At the r²SCAN level, Ir2Rh in I4/mmm shows a volume of the unit cell of 84.75 Å³, a number of formula units Z of 2 and a volume per atom of 14.13 Å³.
At the HSE level, V4CoZn in P4/mmm shows a volume of the unit cell of 75.95 Å³, a number of formula units Z of 1 and a volume per atom of 12.66 Å³.
According to GGA-PBE, rock-salt TaC in Fm-3m has a volume of the unit cell (8 atoms) of 89.64 Å³.
At the MACE-MPA-0 (machine-learned potential) level, Pt3AuSi6 in R-3m shows a volume of the unit cell (hexagonal axes, Z = 3) of 497.7 Å³.
According to r2SCAN+U, NiV(BO3)2 in R-3 has a volume of the unit cell (hexagonal axes) of 263.1 Å³ and a number of formula units Z of 3.
At the r²SCAN level, L12 Mg3In in Pm-3m shows a volume of the unit cell of 88.92 Å³, a number of atoms in the cell of 4 and a volume per atom of 22.23 Å³.
According to DFT-LDA, CaAgSeI in R-3m has a volume of the unit cell (hexagonal axes, 24 atoms) of 656.6 Å³.
According to SevenNet-l3i5 (machine-learned potential), CuPt-type PdAg has a volume of the unit cell (hexagonal axes) of 99.53 Å³ and a number of formula units Z of 3.
At the PET-MAD-S 1.6 (machine-learned potential) level, MoP in Cmcm shows a volume of the unit cell (8 atoms) of 110.5 Å³.
According to r²SCAN, LuNi2Si2 in I4/mmm has a volume of the unit cell (Z = 2) of 142.6 Å³.
At the r2SCAN+rVV10 level, PdPtP4 in P21/c shows a volume of the unit cell of 187.1 Å³ and a number of atoms in the cell of 12.
According to PET-OMAD-S (machine-learned potential), ordered K0.5Na0.5InTe2 in I422 has a volume of the unit cell (16 atoms) of 506.7 Å³.
At the HSE level, ZrTaC2 in P-3m1 shows a volume of the unit cell of 142.6 Å³, a number of atoms in the cell of 12 and a volume per atom of 11.88 Å³.
According to r2SCAN+rVV10, C16H15BrN2OS2 in P-1 has a volume of the unit cell of 777.0 Å³ and a number of formula units Z of 2.
According to GGA-PBE, HfSi4Ge5 in Cm has a volume of the unit cell of 471.7 Å³, a number of formula units Z of 2 and a volume per atom of 23.59 Å³.
According to r2SCANh, Cs4Cd6OS7 in P1 has a volume of the unit cell of 521.1 Å³, a number of formula units Z of 1 and a volume per atom of 28.95 Å³.
At the r²SCAN level, RhIr4 in I4/m shows a volume of the unit cell (Z = 2) of 141.0 Å³.
At the r²SCAN level, CaAl5P3 in Pm shows a volume of the unit cell (Z = 2) of 357.1 Å³.
At the r2SCAN+rVV10 level, Cs2KBr3 in P-3m1 shows a volume of the unit cell of 256.1 Å³ and a number of atoms in the cell of 6.
According to GGA-PBEsol, Ag2Se in P-3m1 has a volume of the unit cell of 58.53 Å³ and a number of atoms in the cell of 3.
According to r2SCAN+U+rVV10, WOF4 in I4/m has a volume of the unit cell of 784.8 Å³, a number of formula units Z of 8 and a volume per atom of 16.35 Å³.
At the rev-vdW-DF2 level, CdMg5S6 in Cmm2 shows a volume of the unit cell of 488.5 Å³ and a number of formula units Z of 2.
At the r2SCAN+rVV10 level, Ba2Ca2Bi2Se in I4/mmm shows a volume of the unit cell of 527.9 Å³ and a number of atoms in the cell of 14.
According to r2SCAN+rVV10, ZrVCrIn in F-43m has a volume of the unit cell of 288.5 Å³, a number of formula units Z of 4 and a volume per atom of 18.03 Å³.